Calculated properties

formula	space group	theory	result
Ta5Ru6Pd	Immm	DFT-r2SCAN	Ta–Ru nearest-neighbor distance 2.62 Å; Ru–Pd nearest-neighbor distance 2.83 Å
Nd₂Co₃Ge₅	Ibam	DFT-r2SCAN	Co–Ge nearest-neighbor distance 2.33 Å; Nd–Ge nearest-neighbor distance 2.92 Å
Rb₂CrPu₃O₁₂	C2/m	DFT-r2SCAN	Pu–O nearest-neighbor distance 1.90 Å; Cr–O nearest-neighbor distance 1.91 Å; Rb–O nearest-neighbor distance 3.24 Å
AgSbSe₂	C2/c	DFT-r2SCAN	Sb–Se nearest-neighbor distance 2.62 Å; Ag–Se nearest-neighbor distance 2.83 Å
Rb₄Te₂S₅	Cm	r2SCAN+rVV10	Te–S nearest-neighbor distance 2.31 Å; Rb–S nearest-neighbor distance 3.23 Å
Sn₄BiSb₃	Pm-3m	r2SCAN+rVV10	Sn–Bi nearest-neighbor distance 3.08 Å; Sn–Sb nearest-neighbor distance 3.08 Å
RbMnSeCl₆	P1	r2SCAN+U+rVV10	Mn–Cl nearest-neighbor distance 2.24 Å; Se–Cl nearest-neighbor distance 2.24 Å; Rb–Cl nearest-neighbor distance 3.30 Å
HoMn₂Si₂	I4/mmm	DFT-r2SCAN	Mn–Si nearest-neighbor distance 2.38 Å; Ho–Si nearest-neighbor distance 2.99 Å